Compound	Space group	Method	Vibrational entropy S_vib at T = 50 K [J/(mol K)]	Vibrational entropy S_vib at T = 100 K [J/(mol K)]	Vibrational entropy S_vib at T = 200 K [J/(mol K)]	Vibrational entropy S_vib at T = 298 K [J/(mol K)]	Vibrational entropy S_vib at T = 600 K [J/(mol K)]	Vibrational entropy S_vib at T = 1000 K [J/(mol K)]
Co(VO)2(PO4)2	P21/c	r2SCAN+U	10	48	146	232	435	610
Rb2U2O7	P2_1/c, No. 14	r²SCAN	44	112	226	311	483	618
LaGaBi2	P6/mmm, No. 191	r2SCAN+rVV10	38.0	88.8	151.6	190.4	259.2	310.0
half-Heusler YNiBi	F-43m	r²SCAN	12.9	42.0	85.5	113.7	165.0	203.1